C (Fd-3m); LDA; volume of the conventional unit cell: 44.14 Å³; number of atoms in the cell: 8; volume per atom: 5.517 Å³